DFT (r2SCAN) predicts that melt-quenched amorphous Fe-B-Cr-Si (16 at.% B, 6 at.% Cr and 5 at.% Si, balance Fe) (remark: a learned potential made the glass; this method failed its lab check) has a vibrational thermal conductivity at 300 K of 0.89 W/(m K).